According to r²SCAN+rVV10, the ZnGeAs₂(100) [I4̄2d]/AlP(100) [F4̄3m] interface, lattice match 2 (remark: not checked against measurements) has a valence-band edge of ZnGeAs₂ above that of AlP of 1.07 eV and a conduction-band edge of ZnGeAs₂ above that of AlP of -0.21 eV.
According to r²SCAN+rVV10 with HSE06 band edges, the Ca₃AsN(100) [Pnma]/MgGeP₂(110) [I4̄2d] interface has a valence-band edge of Ca₃AsN above that of MgGeP₂ of 0.59 eV and a conduction-band edge of Ca₃AsN above that of MgGeP₂ of 0.14 eV.
According to r²SCAN+rVV10 with HSE06 band edges, the MgSiN₂(010) [Pna2₁]/CdSe(112̄0) [P6₃mc] interface has a valence-band edge of MgSiN₂ above that of CdSe of -1.42 eV and a conduction-band edge of MgSiN₂ above that of CdSe of 2.72 eV.
At the r²SCAN+rVV10 with HSE06 band edges level, the Ca₂Ta₂O₇(100) [Fd3̄m]/Cu₂ZnSnS₄(001) [I4̄] interface shows a valence-band edge of Ca₂Ta₂O₇ above that of Cu₂ZnSnS₄ of -1.33 eV and a conduction-band edge of Ca₂Ta₂O₇ above that of Cu₂ZnSnS₄ of 1.06 eV.
At the r²SCAN+rVV10 with HSE06 band edges level, the Zn₃Mo₂O₉(001) [P2₁/m]/CuGaSe₂(101) [I4̄2d] interface shows a valence-band edge of Zn₃Mo₂O₉ above that of CuGaSe₂ of -2.39 eV and a conduction-band edge of Zn₃Mo₂O₉ above that of CuGaSe₂ of 0.650 eV.
According to r²SCAN+rVV10 with HSE06 band edges, the ZnS(110) [F4̄3m]/AgAlS₂(110) [I4̄2d] interface (remark: this method missed its lab check) has a valence-band edge of ZnS above that of AgAlS₂ of -0.44 eV and a conduction-band edge of ZnS above that of AgAlS₂ of -0.23 eV.
According to r²SCAN+rVV10, the CuBr(110) [F4̄3m]/AlInAs₂(112) [P4̄m2] [zincblende (110)] interface, lattice match 2 (remark: this method missed its lab check) has a valence-band edge of CuBr above that of AlInAs₂ of 0.26 eV and a conduction-band edge of CuBr above that of AlInAs₂ of -0.01 eV.
At the r²SCAN+rVV10 with HSE06 band edges level, P63/mmc BaNiO3(10-10) on R-3c Fe2O3(01-12) shows a valence-band edge of BaNiO₃ above that of Fe₂O₃ of -0.57 eV and a conduction-band edge of BaNiO₃ above that of Fe₂O₃ of -0.82 eV.
At the r²SCAN+rVV10 with HSE06 band edges level, Pbam Ca2SnO4(101) on P42/mnm SnO2(110) shows a valence-band edge of Ca₂SnO₄ above that of SnO₂ of 1.48 eV and a conduction-band edge of Ca₂SnO₄ above that of SnO₂ of 3.10 eV.
According to r²SCAN+rVV10 with HSE06 band edges, the Ba₂ZrO₄(110) [I4/mmm]/SrZnO₂(001) [Pnma] interface has a valence-band edge of Ba₂ZrO₄ above that of SrZnO₂ of -0.45 eV and a conduction-band edge of Ba₂ZrO₄ above that of SrZnO₂ of 0.31 eV.
At the r²SCAN+rVV10 with HSE06 band edges level, the MoO₃(100) [Pnma]/PbS(100) [Fm3̄m] interface shows a valence-band edge of MoO₃ above that of PbS of -2.62 eV.
According to r²SCAN+rVV10 with HSE06 band edges, the MoTe₂(0001) [P6₃/mmc]/InBr(111) [Cmcm] interface has a valence-band edge of MoTe₂ above that of InBr of -0.57 eV and a conduction-band edge of MoTe₂ above that of InBr of -0.67 eV.